First-principles data

r2SCAN+rVV10 gives PaSrK2S4 in P2/m a formation energy of -1.97 eV per atom. AM05 predicts that Sn3SrBaO8 in Cm (remark: doubtful: it includes the strain energy of another functional's geometry) has a formation energy of -2.07 eV per atom. LDA gives SnO2 (tin dioxide) in P6_3/mmc (remark: doubtful: it includes the strain energy of another functional's geometry) a formation energy of -1.39 eV per atom. In experiments on SnO2 (rutile, P42/mnm), the formation enthalpy is -138.8 kcal/mol. LDA gives Re2S3Se in P-1 (remark: doubtful: it includes the strain energy of another functional's geometry) a formation energy of -0.67 eV per atom. rVV10 gives CdI2-type iron(II) iodide a formation energy of -0.05 eV per atom. Experimentally, it has a formation enthalpy of -113 kJ/mol, or -0.3904 eV/atom (298 K). PBEsol predicts that Zn4TaSc in P6_3mc has a formation energy of -0.13 eV per atom. r2SCAN+rVV10 gives Sr3Se2S in Immm a formation energy of -2.42 eV per atom. r2SCAN predicts that WFe4Rh in F-43m has a formation energy of 0.07 eV per atom. TM predicts that Hg3SnS4 in P-43m has a formation energy of -0.10 eV per atom. MS1 gives Bi3GaZr2 in P-4m2 (remark: doubtful: it includes the strain energy of another functional's geometry) a formation energy of -0.40 eV per atom. r2SCAN gives Sm2MgSe4 in Fd-3m a formation energy of -1.96 eV per atom. r2SCAN+U gives Au2V2O7 in P-1 a formation energy of -1.45 eV per atom. r2SCAN+U+rVV10 predicts that VFrI3 in P6_3/mmc has a formation energy of -1.20 eV per atom. r2SCAN gives USr2O2N2 in I4/mmm a formation energy of -2.34 eV per atom. r2SCAN predicts that ZrHf4C4 in C2/m has a formation energy of -1.00 eV per atom. LDA predicts that Ni3Co in R-3m (remark: doubtful: it includes the strain energy of another functional's geometry) has a formation energy of 0.02 eV per atom. HSE06 gives Cu7Sr2O9 in P4_2/mmc a formation energy of -1.11 eV per atom. HSE06 predicts that TaBAsO in P4/nmm (remark: doubtful: it includes the strain energy of another functional's geometry) has a formation energy of -0.19 eV per atom. r2SCAN+U gives NiRhTaO6 in P42nm a formation energy of -1.81 eV per atom. r2SCAN+rVV10 gives (SF3)(BF4) (trifluorosulfonium tetrafluoroborate) in F23 a formation energy of -2.33 eV per atom. Measurements on (SF3)(BF4) (phase not stated) find a formation enthalpy of -2025 kJ/mol (298 K). r2SCAN+rVV10 gives Bi4Se5 in C2/m a formation energy of -0.37 eV per atom. WC gives InTi2Si in P4/mmm a formation energy of -0.41 eV per atom. SOGGA predicts that Rh6W2MoMg3 in Cmmm has a formation energy of -0.29 eV per atom. r2SCAN gives Rh2Ga in I4/mmm a formation energy of -0.41 eV per atom. r2SCAN gives Ni15Al4Si in P4/mmm a formation energy of -0.43 eV per atom. PBEsol predicts that BiNb2S6 in C2/m has a formation energy of -0.70 eV per atom. r2SCAN+rVV10 gives Sr2Pd3AuBi4 in P-4m2 a formation energy of -0.59 eV per atom. PET-OMat-S (machine-learned potential) predicts that ZnAg2Sc in Cmcm has a formation energy of -0.22 eV per atom. MACE-MPA-0 (machine-learned potential) gives AgAu5Cu in Imm2 a formation energy of -0.02 eV per atom. r2SCAN+U predicts that MnAgO3 in P-1 has a formation energy of -1.15 eV per atom. r2SCAN-L predicts that InLu3O6 in R-3 (remark: doubtful: it includes the strain energy of another functional's geometry) has a formation energy of -3.25 eV per atom. PBEsol gives IrYSi3 in I4mm a formation energy of -0.85 eV per atom.